Simulation summary

- Rb$_4$AlIn$_5$ [I4mm]: r2SCAN cell volume 749.3 Å³, number of formula units Z 2
- LiSrIn [Imma]: r2SCAN cell volume (Z = 4) 342.0 Å³, volume per atom 28.50 Å³
- Heusler MnCo$_2$Ga: r2SCAN cell volume 182.7 Å³, number of atoms in the cell 16
- Cd4SnSiO8 [F-43m]: SevenNet-l3i5 (machine-learned potential) cell volume (56 atoms) 751.1 Å³